Calculations on Mg$_{2}$Ta$_{2}$O$_{7}$ (No. 227) with r²SCAN+D3(BJ)-ATM yield a unit cell volume (Z = 8) of 1050 Å³.